DFT results

We ran r2SCAN meta-GGA on Y₃CaSi₈ (space group #115) and found that its conventional cell volume is 235.9 Å³ and its number of atoms in the cell is 12.

We ran r2SCAN meta-GGA on Ga₂CoMnTh (space group #44) and found that its conventional cell volume is 363.4 Å³ and its number of formula units Z is 4.